{"compound": "D03 Ta3W", "method": "r²SCAN", "unit cell volume (16 atoms) [Å³]": 277.9, "volume per atom [Å³]": 17.37}
{"compound": "SrBe(OH)4", "space_group": "P21", "method": "r²SCAN", "cell volume V (20 atoms) [Å³]": 177.8, "volume per atom [Å³]": 8.890}
{"compound": "Sc3Cu2Zn", "space_group": "P4/mmm", "method": "LDA", "cell volume V [Å³]": 97.72, "number of atoms in the cell": 6}
{"compound": "Zr3NiN", "space_group": "Cmcm", "method": "r2SCAN+rVV10", "volume of the conventional unit cell [Å³]": 320.5, "number of formula units Z": 4}
{"compound": "BaCu3O4", "space_group": "Cmmm", "method": "r2SCAN+U", "conventional cell volume [Å³]": 239.4, "number of formula units Z": 2}
{"compound": "KScSe2", "space_group": "R-3m", "method": "r2SCAN+rVV10", "unit cell volume (hexagonal axes) [Å³]": 308.2, "number of atoms in the cell": 12}
{"compound": "MgCd2HgS4", "space_group": "I-42m", "method": "r²SCAN", "unit cell volume [Å³]": 396.9, "number of atoms in the cell": 16}
{"compound": "TiSiGe", "space_group": "P2/c", "method": "PBEsol", "unit cell volume [Å³]": 175.5, "number of atoms in the cell": 12, "volume per atom [Å³]": 14.62}
{"compound": "Ta2Nb4CN2", "space_group": "C2", "method": "PET-OMat-S (machine-learned potential)", "volume of the conventional unit cell (18 atoms) [Å³]": 248.6}
{"compound": "As2Se3", "space_group": "P21/c", "method": "SevenNet-0+D3(BJ) (machine-learned potential)", "cell volume [Å³]": 467.1, "number of formula units Z": 4}
{"compound": "Sr6AgMg", "space_group": "Fmmm", "method": "PBEsol", "remark": "doubtful: it relaxed to a cell whose proportions differ from the given one's by over 8%", "volume of the conventional unit cell (32 atoms) [Å³]": 1331}
{"compound": "CaMg2Sb2", "space_group": "P-3m1", "method": "r2SCANh", "unit cell volume (Z = 1) [Å³]": 141.9, "volume per atom [Å³]": 28.38}
{"compound": "cubic BaZrO3", "space_group": "Pm-3m", "method": "r²SCAN", "cell volume (5 atoms) [Å³]": 74.35}
{"compound": "half-Heusler ZrCoSb", "method": "PBE", "unit cell volume [Å³]": 226.6, "number of atoms in the cell": 12}
{"compound": "Cs2NaPd3Tl4", "space_group": "R3m", "method": "r²SCAN", "volume of the unit cell (hexagonal axes) [Å³]": 947.1, "number of atoms in the cell": 30}
{"compound": "Na2CaOF2", "space_group": "P4/mmm", "method": "PBEsol", "unit cell volume (Z = 1) [Å³]": 98.35}
{"compound": "ThRu3C", "space_group": "Pm-3m", "method": "r²SCAN", "unit cell volume (Z = 1) [Å³]": 74.60}
{"compound": "HfZr5In8", "space_group": "Cmmm", "method": "r²SCAN", "unit-cell volume [Å³]": 664.2, "number of atoms in the cell": 28}
{"compound": "Sn3ZnO4", "space_group": "P-1", "method": "PBE+D3(BJ)", "unit cell volume (16 atoms) [Å³]": 277.3}
{"compound": "Na3Sr3Zn3BiAs2", "space_group": "Imm2", "method": "r2SCAN+D4", "unit cell volume (24 atoms) [Å³]": 629.2, "volume per atom [Å³]": 26.22}
{"compound": "Hf3Zr7TlC9Sb", "space_group": "P3m1", "method": "r²SCAN", "unit cell volume [Å³]": 305.3, "number of atoms in the cell": 21, "volume per atom [Å³]": 14.54}
{"compound": "orthorhombic CaGeO3 perovskite", "method": "HSE06", "unit cell volume (20 atoms) [Å³]": 206.6, "volume per atom [Å³]": 10.33}
{"compound": "MoP", "space_group": "P63/mmc", "method": "LAK", "unit-cell volume (4 atoms) [Å³]": 59.11, "volume per atom [Å³]": 14.78}
{"compound": "Al8P5BiAs2", "space_group": "Pm", "method": "GFN1-xTB (tight binding)", "cell volume V (16 atoms) [Å³]": 368.6, "volume per atom [Å³]": 23.04}
{"compound": "In3Sc2AlN6", "space_group": "P31m", "method": "PBE", "cell volume (Z = 1) [Å³]": 176.0}
{"compound": "BrCl", "space_group": "Cmcm", "method": "r2SCAN+rVV10", "volume of the conventional unit cell [Å³]": 225.0, "number of atoms in the cell": 8}
{"compound": "Sc2N", "space_group": "R-3m", "method": "SevenNet-0 (machine-learned potential)", "unit cell volume (hexagonal axes, 18 atoms) [Å³]": 291.8}
{"compound": "Sc2CrH6", "space_group": "Fm-3m", "method": "PBEsol", "unit cell volume (Z = 4) [Å³]": 272.5}
{"compound": "L12 Pd3Fe", "space_group": "Pm-3m", "method": "TPSS", "unit-cell volume [Å³]": 57.30, "number of atoms in the cell": 4}
{"compound": "BaSrTiS4", "space_group": "I4mm", "method": "HSE06", "volume of the unit cell (Z = 2) [Å³]": 341.2, "volume per atom [Å³]": 24.37}
{"compound": "Cu3Bi", "space_group": "Pm-3m", "method": "r²SCAN", "volume of the unit cell [Å³]": 62.44, "number of atoms in the cell": 4}
{"compound": "anatase TiO2", "space_group": "I41/amd", "method": "PBE", "cell volume [Å³]": 140.4, "number of atoms in the cell": 12}